Calculated properties

Q: What does r2SCAN with HSE06 band edges give for oxygen substituting for arsenic (O_{As}) in ZnSiAsP (Cc) (in the growth limit that most favours this defect)?
A: The formation energy at the VBM for charge state +1 is 1.37 eV and the formation energy at the VBM for charge state -1 is 4.07 eV.

Task: estimate the r2SCAN meta-GGA result for Ca2Ni3PdGe4 (P-4m2).
Answer: reflectance at 450 nm 46 %, reflectance at 550 nm 55 %, reflectance at 633 nm 63 % and reflectance at 650 nm 65 %

Q: What does r2SCAN with HSE06 band edges give for interstitial O in Ca2Pt3O8 (R-3m) (in equilibrium with the phases into which the crystal would decompose) (remark: further charges may be stable)?
A: The energy of defect formation with the Fermi level at the gap centre is 1.71 eV.

Task: estimate the r2SCAN meta-GGA result for the Cr-Mn-Al compound Cr₄MnAl (P4/mmm).
Answer: resistivity × MFP, worst axis 31.4 ×10⁻¹⁶ Ω m² and current spin polarization 80 %

Task: estimate the r2SCAN+rVV10 result for Pa2O3Br4 (C2/m).
Answer: electric field gradient (EFG) Vzz at protactinium nuclei 53.5 ×10²¹ V/m² and EFG asymmetry (Pa) 0.78

Task: estimate the r2SCAN meta-GGA result for the (0001) facet of V-Co-Ni compound VCo₂Ni (R-3m) (6.0 Å thick film) (remark: doubtful).
Answer: density of electronic states g(E) within roughly 0.2 eV on either side of the Fermi level 0.817 states/eV per atom, degree of spin polarisation around EF -73.14 % and maximum local spin moment 1.940 μB

Task: estimate the r2SCAN meta-GGA result for calcium ruthenium gallium carbide (CaRu₂GaC) (Cmcm).
Answer: reflectance at 450 nm 48 %, reflectance at 550 nm 50 %, reflectance at 633 nm 55 % and reflectance at 650 nm 56 %

Task: estimate the r2SCAN meta-GGA result for the Mg-Hf-Rh compound MgHf₂Rh₂ (P4/mbm).
Answer: mean net atomic charge of Mg from Bader analysis 1.45 e, mean net atomic charge of Hf from Bader analysis 1.50 e and mean net atomic charge of Rh from Bader analysis -2.22 e

Task: estimate the r2SCAN+rVV10 result for Sr2PtP (P21/m).
Answer: Pt–P nearest-neighbor distance 2.44 angstrom, Sr–P nearest-neighbor distance 3.03 angstrom and Sr–Pt nearest-neighbor distance 3.03 angstrom

Task: estimate the HSE06+BSE result for C₃H₁₂GaN (R3m).
Answer: exciton binding energy (lowest direct state) 2.053 eV, spectral position of the lowest-energy bright exciton 4.939 eV and refractive index at 589 nm including excitonic effects 1.690

Task: estimate the r2SCAN+U result for cesium hexabromouranate(V) (R-3m).
Answer: largest local spin moment inside an integration sphere 1.25 μB

Q: What does r2SCAN+rVV10 give for NbTe2 (Fmm2)?
A: The resistivity × MFP, worst axis is 161 ×10⁻¹⁶ Ω m² and the current spin polarization is -25 %.